At the DFT (r2SCAN) level, Cl₄OsSc₄ (C2/c) shows a volume of the unit cell of 789.5 Å³ and a number of formula units Z of 4.